| Formula | Space group | Method | Calculated least direct gap [eV] |
|---|---|---|---|
| Cs₂AuSn | I4̄2m | DFT-HSE06 | 1.04 |